Computed values

Task: estimate the r2SCAN+rVV10 result for Au(001) on a ZrO2(210) (polar orthorhombic hafnia structure) substrate.
Answer: spacing 2.04 Å

Task: estimate the r2SCAN+rVV10 result for Nb(110) on Zr-ended CaZrO3(010) (orthorhombic perovskite structure).
Answer: spacing 2.10 Å

Q: What does r2SCAN+rVV10 give for Ti(0001) on SiO2(101) (α-cristobalite structure)?
A: The spacing is 1.23 Å.

Q: What does r2SCAN+rVV10 give for Ni(001) on NaF(001) (rock salt structure)?
A: The spacing is 2.32 Å.

Q: What does r2SCAN+rVV10 give for Mo(110) on SrO(110) (rock salt structure)?
A: The spacing is 2.10 Å.

Q: What does r2SCAN+rVV10 give for W(110) on a SrF2(111) (fluorite structure) substrate?
A: The spacing is 2.19 Å.

Task: estimate the r2SCAN+rVV10 result for a NbN(100) contact to 1L-WSe2.
Answer: spacing 2.96 Å, work function of the contact 3.12 eV and change of vacuum level on adding the sheet 0.722 eV

Q: What does r2SCAN+rVV10 give for Ce(001) on an YF3(010) (β-YF3 structure) substrate?
A: The spacing is 2.09 Å.

Task: estimate the r2SCAN+rVV10 result for Ru(0001) on a Si3N4(0001) (α-silicon nitride structure) substrate.
Answer: spacing 1.71 Å

Task: estimate the r2SCAN+rVV10 result for Pt(111) on a Li2O(111) (antifluorite structure) substrate.
Answer: spacing 2.44 Å

Task: estimate the r2SCAN+rVV10 result for W(110) on Y2Si2O7(111) (thortveitite structure) (remark: the interface didn't stay intact).
Answer: spacing 1.45 Å

Task: estimate the r2SCAN+rVV10 result for TiAl(101) on a LaAlO3(11−20) (rhombohedral perovskite structure) substrate.
Answer: spacing 1.40 Å

Q: What does r2SCAN+rVV10 give for Co(0001) on a SrO-terminated SrTiO3(001) (cubic perovskite structure) substrate?
A: The spacing is 2.46 Å.

Q: What does r2SCAN+rVV10 give for Nb(110) on a MgF2(110) (rutile structure) substrate?
A: The spacing is 2.13 Å.

Task: estimate the r2SCAN+rVV10 result for In(101) on a LiYF4(101) (scheelite structure) substrate.
Answer: spacing 2.52 Å

Task: estimate the r2SCAN+rVV10 result for CuPd(110) on a Sn-terminated CaSnO3(010) (orthorhombic perovskite structure) substrate.
Answer: spacing 1.86 Å

Task: estimate the r2SCAN+rVV10 result for Pd(111) on a ZrO2(001) (tetragonal zirconia structure) substrate.
Answer: spacing 1.94 Å

Q: What does r2SCAN+rVV10 give for Re(0001) on Mg2SiO4(100) (olivine structure)?
A: The spacing is 2.28 Å.

Task: estimate the r2SCAN+rVV10 result for Ta(110) on KBr(110) (rock salt structure).
Answer: spacing 2.64 Å

Q: What does r2SCAN+rVV10 give for Hf(0001) on SnO(001) (litharge structure)?
A: The spacing is 2.55 Å.

Q: What does r2SCAN+rVV10 give for Ti(0001) on a KBr(001) (rock salt structure) substrate?
A: The spacing is 2.22 Å.

Q: What does r2SCAN+rVV10 give for Ta(110) on Sr2TiO4(001) (K2NiF4 structure)?
A: The spacing is 2.31 Å.